First-principles data

ZrVNi2Si4 (P4mm, no. 99) by revTPSS (remark: another spin order may be lower) -> net moment per formula unit 0.89 μB
BaNiHfSe3 (Cmcm, no. 63) by r2SCAN+rVV10 -> net moment per formula unit 0.00 μB
FeRu3Al2 (P-3m1, no. 164) by r2SCAN meta-GGA -> net moment per formula unit 0.00 μB
WVS3Te (P3m1, no. 156) by DFT-LDA (remark: another spin order may be lower) -> net moment per formula unit 0.51 μB
CrIr (P4/mmm) by SCAN -> net moment per formula unit 0.00 μB
Cu2HgSnTe4 (Pnma, no. 62) by DFT (PBEsol) -> net moment per formula unit 0.00 μB
BaSr2Co3O6 (C2, no. 5) by revPBE (remark: another spin order may be lower) -> net moment per formula unit 9.0 μB
Hg2AsBr (Pmma, no. 51) by HSE06+D3 -> net moment per formula unit 0.00 μB
Al32Ge16Te15Se (P-4, no. 81) by HSEsol -> net moment per formula unit 0.00 μB
Mg2Rh3Ga (Cmmm) by r2SCAN meta-GGA -> net moment per formula unit 0.00 μB
Hf2TiN4 (Fd-3m) by r2SCAN meta-GGA -> net moment per formula unit 0.00 μB
Zr2IrSn (Pmn21, no. 31) by r2SCAN meta-GGA -> net moment per formula unit 0.00 μB
Cs6Tl4Ca5Cl20 (P1) by r2SCAN+rVV10 -> net moment per formula unit 0.00 μB
Ag2HgGeTe3S (Cm, no. 8) by HSE06 hybrid DFT -> net moment per formula unit 0.00 μB
Na2CdRh2O6 (C2/m, no. 12) by r2SCAN meta-GGA -> net moment per formula unit 2.00 μB
NdNiSb (F-43m, no. 216) by r2SCAN meta-GGA (remark: 4f moments left out) -> net moment per formula unit 0.00 μB
Ca2TiCrO6 (I4/mmm, no. 139) by r2SCAN meta-GGA -> net moment per formula unit 0.00 μB
Ni3Bi2Se2 (R-3m, no. 166) by r2SCAN+rVV10 -> net moment per formula unit 0.00 μB
HfZrI4 (Pmn21, no. 31) by r2SCAN+rVV10 -> net moment per formula unit 0.00 μB
NbRuAs (P-62m, no. 189) by DFT (PBEsol) -> net moment per formula unit 0.00 μB
Cr3C6Sb2Te2 (P-3m1, no. 164) by r2SCAN meta-GGA (remark: the magnetic order is undecided) -> net moment per formula unit 2.96 μB
PmScSiO5 (P21/c) by r2SCAN+rVV10 (remark: 4f moments left out) -> net moment per formula unit 0.00 μB
Cr2Mn2Sb2O9 (P-3c1, no. 165) by r2SCAN meta-GGA (remark: another spin order may be lower) -> net moment per formula unit 14.11 μB
Ba3HfTa4O15 (Pc, no. 7) by r2SCAN meta-GGA -> net moment per formula unit 0.00 μB
Rb3Li2PuF9 (P-3m1) by r2SCAN meta-GGA -> net moment per formula unit 4.00 μB
Bi8RhAs7S24 (P1, no. 1) by r2SCAN+rVV10 -> net moment per formula unit 0.00 μB
EuSi(PO4)2 (C2/m, no. 12) by HSE06 hybrid DFT -> net moment per formula unit 7.00 μB
rhodium(III) oxide hydroxide (RhO(OH)) (P21/m, no. 11) by r2SCAN meta-GGA -> net moment per formula unit 0.00 μB
Mo2IrCo5 (Amm2, no. 38) by DFT-LDA -> net moment per formula unit 0.00 μB
FeCdIn5 (Ama2) by DFT-LDA (remark: another spin order may be lower) -> net moment per formula unit 2.14 μB
K3Ba4AgHf4Ta4O24 (P-43m, no. 215) by r2SCAN meta-GGA -> net moment per formula unit 0.00 μB
Li5Hg2As3Se12 (I-4, no. 82) by DFT (PBEsol) -> net moment per formula unit 0.00 μB